Task: estimate the r²SCAN result for hexagonal Fe3Ge2In in P6/mmm.
Answer: cell volume V (Z = 1) 93.30 Å³

Task: estimate the rev-vdW-DF2 result for orthorhombic NbO6SbSn2 in Amm2.
Answer: unit cell volume (Z = 2) 331.8 Å³ and volume per atom 16.59 Å³

Task: estimate the r²SCAN result for orthorhombic B4IrRu in Pmm2.
Answer: unit cell volume (Z = 1) 55.32 Å³

Q: What does PET-OMAD-S (machine-learned potential) give for MgO3Si ilmenite?
A: The unit cell volume (hexagonal axes) is 265.5 Å³ and the number of atoms in the cell is 30.

Q: What does r²SCAN give for orthorhombic AsScV in Pnma?
A: The unit cell volume is 199.2 Å³ and the number of formula units Z is 4.

Q: What does r²SCAN give for orthorhombic FeMn in Pmmn?
A: The unit cell volume is 50.28 Å³ and the number of formula units Z is 2.

Task: estimate the GGA-PBEsol result for monoclinic N2OSiTi in Cc.
Answer: unit cell volume (20 atoms) 282.3 Å³

Task: estimate the r²SCAN result for Hf3Zr3MnSb2 in P-62m.
Answer: unit cell volume (9 atoms) 191.9 Å³ and volume per atom 21.32 Å³

Q: What does PET-MAD-S 1.6 (machine-learned potential) give for triclinic P3PbSbSiZn2 in P1?
A: The unit cell volume (Z = 1) is 186.2 Å³.

Q: What does r²SCAN give for cubic AlCuPtTi in F-43m?
A: The cell volume is 228.4 Å³, the number of atoms in the cell is 16 and the volume per atom is 14.28 Å³.

Task: estimate the PET-OMat-S (machine-learned potential) result for wurtzite AlN in P63mc.
Answer: unit-cell volume (Z = 2) 42.53 Å³ and volume per atom 10.63 Å³

Task: estimate the r²SCAN result for orthorhombic ordered InP0.75Sb0.25 in Amm2.
Answer: volume of the unit cell (16 atoms) 447.9 Å³

Task: estimate the GGA-PBEsol result for tetragonal AlRu2Ti in P4/mmm.
Answer: cell volume (Z = 1) 54.79 Å³ and volume per atom 13.70 Å³

Q: What does r²SCAN give for monoclinic ordered Mg0.5Zn0.5Se0.25S0.75 in C2?
A: The unit cell volume is 350.4 Å³ and the number of atoms in the cell is 16.

Task: estimate the r²SCAN+rVV10 result for Ag2Cu2SeO5 in P21.
Answer: conventional cell volume (80 atoms) 1006 Å³

Q: What does rVV10 give for rhombohedral COTe in R3m?
A: The unit cell volume (hexagonal axes) is 236.0 Å³ and the number of formula units Z is 3.

Task: estimate the MACE-MPA-0 (machine-learned potential) result for monoclinic La6NO5 in C2/m.
Answer: volume of the conventional unit cell (24 atoms) 404.6 Å³ and volume per atom 16.86 Å³

Task: estimate the GGA-PBEsol result for ThPb in Pm-3m.
Answer: unit cell volume (2 atoms) 58.44 Å³

Q: What does optPBE-vdW give for monoclinic Al2Cu2O3S in Cm?
A: The unit cell volume is 187.9 Å³ and the number of formula units Z is 2.

Q: What does vdW-DF-cx give for Cs2GeCl6 in Fm-3m?
A: The volume of the unit cell (Z = 4) is 1057 Å³ and the volume per atom is 29.37 Å³.

Task: estimate the GGA-PBEsol result for tetragonal InRh5Sc4 in P4/mmm.
Answer: unit cell volume 161.5 Å³, number of atoms in the cell 10 and volume per atom 16.15 Å³

Task: estimate the HSE result for Pb2SnZnS4 in Pm.
Answer: volume of the unit cell 230.0 Å³ and number of atoms in the cell 8

Q: What does r²SCAN give for monoclinic Ag4Pt4Sc3Y in Cm?
A: The unit-cell volume is 446.2 Å³ and the number of atoms in the cell is 24.

Task: estimate the r²SCAN result for orthorhombic Co2Fe2MgY in Imm2.
Answer: unit cell volume (Z = 2) 179.2 Å³ and volume per atom 14.93 Å³